Calculated properties

At the r²SCAN level, Co10GeB3 [No. 225] shows a μ_0M_s of 0.99 T and a spin polarization ratio at the Fermi level of -73 %.

According to r2SCAN+U, Cr2ZrSbO8 [No. 65] has a μ_0M_s of 0.44 T and a spin polarization ratio at the Fermi level of 100 %.

According to r2SCAN+U, lithium gallium molybdenum fluoride (Li2GaMoF8) [No. 65] has a μ_0M_s of 0.26 T.

According to r²SCAN, PuSbO4(OH)2 [No. 2] has a μ_0M_s of 0.32 T.

According to r²SCAN, MgRh8 intermetallic [No. 139] has a μ_0M_s of 0.30 T and a spin polarization ratio at the Fermi level of -9 %.

At the r2SCAN+rVV10 level, Na2La2PaSe6 [C2/m] shows a μ_0M_s of 0.036 T.

At the r²SCAN level, Fe2Pd3Pt intermetallic [No. 65] shows a μ_0M_s of 1.08 T and a spin polarization ratio at the Fermi level of -53 %.

According to r²SCAN, Zr6IrSn intermetallic [No. 200] has a μ_0M_s of 0.032 T and a spin polarization ratio at the Fermi level of -5 %.

As measured, VCoSb (F-43m) has a saturation moment per atom of 0.06 μB (C1b, annealed at 850 C, weak itinerant ferromagnet, static magnetization). At the r²SCAN level, VCoSb [F-43m] shows a μ_0M_s of 0.24 T and a spin polarization ratio at the Fermi level of 100 %.

According to r²SCAN, scandium gallium telluride (Sc8GaTe3) [No. 6] has a μ_0M_s of 0.012 T and a spin polarization ratio at the Fermi level of 2 %.

At the r2SCAN+rVV10 level, sodium lanthanum cerium sulfide (Na4La3CeS8) [No. 166] shows a μ_0M_s of 0.029 T.

According to r2SCAN+U, KPuGeO5 [No. 15] has a μ_0M_s of 0.28 T.

At the r²SCAN level, V5WRu4 intermetallic [No. 123] shows a μ_0M_s of 0.20 T and a spin polarization ratio at the Fermi level of 67 %.

At the r²SCAN level, CdPa4O10 [I4/m] shows a μ_0M_s of 0.12 T and a spin polarization ratio at the Fermi level of 99 %.

At the r2SCAN+rVV10 level, cesium gold uranium sulfide (CsAuUS3) [No. 63] shows a μ_0M_s of 0.14 T.

At the r²SCAN level, CoPa2S6 [P21/c] shows a μ_0M_s of 0.066 T.